PBEsol with the coupling to phonons gives NaPdAg in Imma an electronic heat capacity coefficient γ_el of 2.80 mJ/(mol K²). PBEsol with the coupling to phonons gives O3RbRe in #221 an electronic heat capacity coefficient γ_el of 4.47 mJ/(mol K²). PBEsol with the coupling to phonons gives AuIrSc2 in #225 an electronic heat capacity coefficient γ_el of 7.72 mJ/(mol K²). PBEsol with the coupling to phonons predicts that Bi2Hf3ReZr3 in #189 has an electronic heat capacity coefficient γ_el of 77.17 mJ/(mol K²). PBEsol with the coupling to phonons gives HfTaTc in #63 an electronic heat capacity coefficient γ_el of 8.31 mJ/(mol K²). PBEsol with the coupling to phonons gives hexagonal Laves phase CaMg2 an electronic heat capacity coefficient γ_el of 5.28 mJ/(mol K²). PBEsol with the coupling to phonons predicts that half-Heusler HfRuSb has an electronic heat capacity coefficient γ_el of 12.64 mJ/(mol K²). PBEsol with the coupling to phonons gives Ir3LaZn2 in #191 an electronic heat capacity coefficient γ_el of 27.42 mJ/(mol K²). PBEsol with the coupling to phonons gives LiP4Rh6 in #187 an electronic heat capacity coefficient γ_el of 13.54 mJ/(mol K²). PBEsol with the coupling to phonons gives β-tin-type indium(III) antimonide in #119 an electronic heat capacity coefficient γ_el of 3.79 mJ/(mol K²). PBEsol with the coupling to phonons predicts that ScAg2Al in Fm-3m has an electronic heat capacity coefficient γ_el of 5.07 mJ/(mol K²). PBEsol with the coupling to phonons predicts that BaMg in #221 has an electronic heat capacity coefficient γ_el of 5.00 mJ/(mol K²). PBEsol with the coupling to phonons gives Ag2BaRb4Sr in #160 an electronic heat capacity coefficient γ_el of 14.85 mJ/(mol K²). PBEsol with the coupling to phonons gives Au2InPb3 in #115 an electronic heat capacity coefficient γ_el of 10.62 mJ/(mol K²). PBEsol with the coupling to phonons predicts that GaInLa6 in #123 has an electronic heat capacity coefficient γ_el of 80.53 mJ/(mol K²). PBEsol with the coupling to phonons gives ThSi2-type YSi2 in I41/amd an electronic heat capacity coefficient γ_el of 5.15 mJ/(mol K²).